Task: estimate the SevenNet-0 (machine-learned potential) result for rhombohedral SrSnF₆ [R3̄m, #166].
Answer: softest optical mode frequency at q = 0 (negative if unstable) -37.26 cm-1

Task: estimate the PET-MAD-S 1.6 (machine-learned potential) result for rhombohedral ScAgSSe [R3m, #160].
Answer: softest optical mode frequency at q = 0 (negative if unstable) 57.40 cm-1

Q: What does rev-vdW-DF2 give for CdI2-type SiS₂ (+2.25% [112̄0] uniaxial strain, lateral dimensions fixed)?
A: The softest optical mode frequency at q = 0 (negative if unstable) is 223.4 cm-1.

Task: estimate the HISS result for W3B2 [P4/mbm].
Answer: softest optical mode frequency at q = 0 (negative if unstable) 107.4 cm-1

Task: estimate the rVV10 result for monoclinic Mg₂MnI₆ [C2/m, #12] (lattice fixed to that of Mg₂CaI₆).
Answer: softest optical mode frequency at q = 0 (negative if unstable) 40.26 cm-1

Q: What does PET-MAD-S 1.6 (machine-learned potential) give for NiAuPb2 [P-3m1] (-2.4% biaxial strain in the (10-10) plane)?
A: The softest optical mode frequency at q = 0 (negative if unstable) is 74.29 cm-1.

Q: What does r2SCAN+D3(BJ) give for Cs3RbTe2 [P-4m2] (-1.5% biaxial strain in the (001) plane)?
A: The softest optical mode frequency at q = 0 (negative if unstable) is 36.10 cm-1, the mean electronic dielectric constant ε∞ is 3.322, the isotropically averaged refractive index n(λ → ∞) is 1.823 and the ne − no is 0.008.

Task: estimate the r²SCAN result for rhombohedral Cd₃Zn₄Se₇ [R3m, #160].
Answer: softest optical mode frequency at q = 0 (negative if unstable) 21.18 cm-1, directionally averaged lattice thermal conductivity κL at room temperature 4.888 W/m·K, κph(300 K) perpendicular to the c axis 5.253 W/m·K, c-axis lattice thermal conductivity at room temperature 4.157 W/m·K and average κL at room temperature (isotopically pure) 5.013 W/m·K

Q: What does r²SCAN give for monoclinic MgH₄O₂Cl₂ [C2/m, #12]?
A: The softest optical mode frequency at q = 0 (negative if unstable) is 39.91 cm-1, the mean electronic dielectric constant ε∞ is 2.470 and the isotropically averaged refractive index n(λ → ∞) is 1.572.

Task: estimate the optPBE-vdW result for alpha-MgCl2 [R-3m] (+3.6% shear strain between [1-100] and [11-20]).
Answer: softest optical mode frequency at q = 0 (negative if unstable) 149.3 cm-1

Task: estimate the PET-OMat-S (machine-learned potential) result for tetragonal TaNi₆Sn [P4/mmm, #123].
Answer: softest optical mode frequency at q = 0 (negative if unstable) 111.3 cm-1

Task: estimate the GGA-PBEsol result for CaVSb2 [R3m] (remark: doubtful: it relaxed to a cell whose proportions differ from the given one's by over 8%).
Answer: softest optical mode frequency at q = 0 (negative if unstable) 114.7 cm-1